* (010) SnSi2 surface [Imm2], slab thickness 18.4 Å, H-passivated: PET-MAD-S 1.6 (machine-learned potential) excess energy per unit surface area vs. the bulk and free H2 molecules 0.409 J/m²
* LaMoN3 [Pna21]: r2SCAN+rVV10 ΔE_f -1.2 eV/atom